When HfZr$_{2}$Co$_{3}$Ni$_{3}$Ga$_{3}$ (Imm2, No. 44) is calculated with TM (remark: another spin order may be lower), the net moment is 5.44 μB per formula unit.

We ran PBE on HfCr$_{2}$N$_{3}$ (I4/mmm, No. 139) (remark: another spin order may be lower) and found that its magnetic moment is 5.37 μB per formula unit.

We ran PBE+U on Y$_{2}$NiTiO$_{6}$ (P2$_{1}$/c, No. 14) (remark: other calculations of this phase find no net moment) and found that its net magnetic moment is 2.0 μB/formula unit.

When PtNi (Pmmn, No. 59) is calculated with PBE, the total magnetic moment is 1.10 μB per formula unit.